First-principles data

formula  space group  theory  result
calcium cerium iron nitride (CaCeFeN₃)  #11  r2SCAN shifted to the HSE06 gap  refractive index in the long-wavelength limit 3.13; ε∞ 9.80; refractive index n (λ = 589 nm) 2.97; long-wavelength refractive-index anisotropy 0.983; Δn at 589 nm 0.606; photon energy hν at the 1 per micron onset of direct absorption 1.11 eV
C₁₈H₁₈ClFeN  #2  r2SCAN+rVV10 shifted to the HSE06 gap  refractive index in the long-wavelength limit 1.83; ε∞ 3.35; refractive index n (λ = 589 nm) 1.87; long-wavelength refractive-index anisotropy 0.260; Δn at 589 nm 0.300; Abbe number 26
vacancy-ordered double perovskite Rb2HfCl6  Fm-3m  r2SCAN+rVV10 shifted to the HSE06 gap  refractive index in the long-wavelength limit 1.76; ε∞ 3.09; refractive index n (λ = 589 nm) 1.79; Abbe number 35; photon energy hν at the 1 per micron onset of direct absorption 5.56 eV; calculated offset of the absorption onset above the band gap 0.15 eV
nickel palladium oxide (NiPdO₃)  #15  r2SCAN+U shifted to the HSE06 gap  refractive index in the long-wavelength limit 2.93; ε∞ 8.58; refractive index n (λ = 589 nm) 3.36; long-wavelength refractive-index anisotropy 0.171; Δn at 589 nm 0.116; photon energy hν at the 1 per micron onset of direct absorption 1.82 eV
barium iron osmium oxide (Ba₂FeOsO₆)  #166  r2SCAN+U shifted to the HSE06 gap  refractive index in the long-wavelength limit 2.32; ε∞ 5.39; refractive index n (λ = 589 nm) 2.52; long-wavelength refractive-index anisotropy 0.092; Δn at 589 nm 0.130; photon energy hν at the 1 per micron onset of direct absorption 2.64 eV
K3CoRh2Se6  C2/m  r2SCAN shifted to the HSE06 gap  refractive index in the long-wavelength limit 3.04; ε∞ 9.27; refractive index n (λ = 589 nm) 4.11; long-wavelength refractive-index anisotropy 0.643; Δn at 589 nm 1.327; photon energy hν at the 1 per micron onset of direct absorption 1.98 eV
TiP₄O₁₂  #15  r2SCAN shifted to the HSE06 gap  refractive index in the long-wavelength limit 1.71; ε∞ 2.93; refractive index n (λ = 589 nm) 1.75; long-wavelength refractive-index anisotropy 0.088; Δn at 589 nm 0.108; Abbe number 28
sodium thallium bromide (NaTl₂Br₃)  #71  r2SCAN+rVV10 shifted to the HSE06 gap  refractive index in the long-wavelength limit 2.07; ε∞ 4.30; refractive index n (λ = 589 nm) 2.17; long-wavelength refractive-index anisotropy 0.077; Δn at 589 nm 0.095; Abbe number 15
rubidium silver plutonium chloride (Rb₂AgPuCl₆)  #87  r2SCAN+rVV10 shifted to the HSE06 gap  refractive index in the long-wavelength limit 1.70; ε∞ 2.89; refractive index n (λ = 589 nm) 1.72; long-wavelength refractive-index anisotropy 0.012; Δn at 589 nm 0.014; Abbe number 40
sodium neptunium osmium oxide (NaNpOsO₆)  #163  r2SCAN shifted to the HSE06 gap  refractive index in the long-wavelength limit 2.39; ε∞ 5.71; refractive index n (λ = 589 nm) 2.77; long-wavelength refractive-index anisotropy 0.559; Δn at 589 nm 0.702; photon energy hν at the 1 per micron onset of direct absorption 2.10 eV
C6H8O4Zn  P-1  r2SCAN+rVV10 shifted to the HSE06 gap  refractive index in the long-wavelength limit 1.60; ε∞ 2.57; refractive index n (λ = 589 nm) 1.62; long-wavelength refractive-index anisotropy 0.122; Δn at 589 nm 0.128; Abbe number 61
KLi2SbCl6  R-3  r2SCAN+rVV10 shifted to the HSE06 gap  refractive index in the long-wavelength limit 1.83; ε∞ 3.34; refractive index n (λ = 589 nm) 1.89; long-wavelength refractive-index anisotropy 0.045; Δn at 589 nm 0.049; Abbe number 18
Rb2AgNp3S8  P1  r2SCAN+rVV10 shifted to the HSE06 gap  refractive index in the long-wavelength limit 2.66; ε∞ 7.08; refractive index n (λ = 589 nm) 2.24; long-wavelength refractive-index anisotropy 0.719; Δn at 589 nm 0.057; photon energy hν at the 1 per micron onset of direct absorption 0.89 eV
C24H24N2O2  P-1  r2SCAN+rVV10 shifted to the HSE06 gap  refractive index in the long-wavelength limit 1.78; ε∞ 3.15; refractive index n (λ = 589 nm) 1.82; long-wavelength refractive-index anisotropy 0.327; Δn at 589 nm 0.371; Abbe number 22
lithium lead plutonium chloride (Li₂PbPuCl₈)  #2  r2SCAN+rVV10 shifted to the HSE06 gap  refractive index in the long-wavelength limit 1.86; ε∞ 3.46; refractive index n (λ = 589 nm) 1.94; long-wavelength refractive-index anisotropy 0.111; Δn at 589 nm 0.152; photon energy hν at the 1 per micron onset of direct absorption 2.34 eV
K2CuPu3O12  C2/m  r2SCAN shifted to the HSE06 gap  refractive index in the long-wavelength limit 2.25; ε∞ 5.06; refractive index n (λ = 589 nm) 2.53; long-wavelength refractive-index anisotropy 0.176; Δn at 589 nm 0.319; photon energy hν at the 1 per micron onset of direct absorption 2.30 eV
C7H10I2N2OSe  P-1  r2SCAN+rVV10 shifted to the HSE06 gap  refractive index in the long-wavelength limit 2.04; ε∞ 4.17; refractive index n (λ = 589 nm) 2.21; long-wavelength refractive-index anisotropy 0.848; Δn at 589 nm 1.134; photon energy hν at the 1 per micron onset of direct absorption 3.09 eV
Am₂Ge₂O₇  #227  r2SCAN shifted to the HSE06 gap  refractive index in the long-wavelength limit 2.28; ε∞ 5.22; refractive index n (λ = 589 nm) 2.80; photon energy hν at the 1 per micron onset of direct absorption 2.07 eV; calculated offset of the absorption onset above the band gap 0.00 eV; photon energy hν at the 10 per micron onset of direct absorption 2.35 eV
sodium lead fluoride (Na₃PbF₇)  #8  r2SCAN shifted to the HSE06 gap  refractive index in the long-wavelength limit 1.46; ε∞ 2.12; refractive index n (λ = 589 nm) 1.47; long-wavelength refractive-index anisotropy 0.016; Δn at 589 nm 0.018; Abbe number 43
PbHCl3  P-1  r2SCAN shifted to the HSE06 gap + spin-orbit coupling  refractive index in the long-wavelength limit 1.93; ε∞ 3.73; refractive index n (λ = 589 nm) 2.00; long-wavelength refractive-index anisotropy 0.139; Δn at 589 nm 0.155; Abbe number 19
potassium strontium neptunium chloride (KSr₂NpCl₈)  #47  r2SCAN+rVV10 shifted to the HSE06 gap  refractive index in the long-wavelength limit 1.70; ε∞ 2.87; refractive index n (λ = 589 nm) 1.72; long-wavelength refractive-index anisotropy 0.014; Δn at 589 nm 0.016; Abbe number 49
mercury cadmium sulfide (HgCdS₂)  #156  r2SCAN+rVV10 shifted to the HSE06 gap  refractive index in the long-wavelength limit 2.57; ε∞ 6.59; refractive index n (λ = 589 nm) 2.64; long-wavelength refractive-index anisotropy 0.034; Δn at 589 nm 0.020; photon energy hν at the 1 per micron onset of direct absorption 1.20 eV
YOBr  #129  r2SCAN+rVV10 shifted to the HSE06 gap  refractive index in the long-wavelength limit 1.98; ε∞ 3.92; refractive index n (λ = 589 nm) 2.02; long-wavelength refractive-index anisotropy 0.093; Δn at 589 nm 0.100; Abbe number 37
Cs₂Rb₄ZnFeO₅  #8  r2SCAN+U shifted to the HSE06 gap  refractive index in the long-wavelength limit 1.82; ε∞ 3.32; refractive index n (λ = 589 nm) 1.90; long-wavelength refractive-index anisotropy 0.018; Δn at 589 nm 0.032; photon energy hν at the 1 per micron onset of direct absorption 2.57 eV
potassium yttrium scandium sulfide (K₄Y₃ScS₈)  #166  r2SCAN+rVV10 shifted to the HSE06 gap  refractive index in the long-wavelength limit 2.17; ε∞ 4.73; refractive index n (λ = 589 nm) 2.28; long-wavelength refractive-index anisotropy 0.105; Δn at 589 nm 0.135; Abbe number 14
bismuth ruthenium oxide (Bi₇Ru₃O₁₈)  #8  r2SCAN shifted to the HSE06 gap  refractive index in the long-wavelength limit 2.96; ε∞ 8.75; refractive index n (λ = 589 nm) 3.68; long-wavelength refractive-index anisotropy 0.172; Δn at 589 nm 0.650; photon energy hν at the 1 per micron onset of direct absorption 1.57 eV
promethium chloride (PmCl₃)  #194  r2SCAN+rVV10 shifted to the HSE06 gap  refractive index in the long-wavelength limit 1.73; ε∞ 3.00; refractive index n (λ = 589 nm) 1.76; long-wavelength refractive-index anisotropy 0.140; Δn at 589 nm 0.153; Abbe number 35
In2ZrF6  P-3m1  r2SCAN+rVV10 shifted to the HSE06 gap  refractive index in the long-wavelength limit 1.98; ε∞ 3.90; refractive index n (λ = 589 nm) 2.25; long-wavelength refractive-index anisotropy 0.441; Δn at 589 nm 0.777; photon energy hν at the 1 per micron onset of direct absorption 2.56 eV
HgZnGeS4  I-4  r2SCAN shifted to the HSE06 gap  refractive index in the long-wavelength limit 2.49; ε∞ 6.20; refractive index n (λ = 589 nm) 2.69; long-wavelength refractive-index anisotropy 0.005; Δn at 589 nm 0.032; photon energy hν at the 1 per micron onset of direct absorption 2.47 eV
Ba₂IClF₂  #99  r2SCAN+rVV10 shifted to the HSE06 gap  refractive index in the long-wavelength limit 1.79; ε∞ 3.20; refractive index n (λ = 589 nm) 1.82; long-wavelength refractive-index anisotropy 0.021; Δn at 589 nm 0.023; Abbe number 39
potassium lithium telluride (K₂Li₁₂Te₇)  #147  r2SCAN shifted to the HSE06 gap  refractive index in the long-wavelength limit 2.25; ε∞ 5.07; refractive index n (λ = 589 nm) 2.39; long-wavelength refractive-index anisotropy 0.001; Δn at 589 nm 0.000; Abbe number 12
rubidium gold bromide (Rb₆AuBr₅)  #12  r2SCAN+rVV10 shifted to the HSE06 gap  refractive index in the long-wavelength limit 1.70; ε∞ 2.88; refractive index n (λ = 589 nm) 1.74; long-wavelength refractive-index anisotropy 0.000; Δn at 589 nm 0.000; Abbe number 21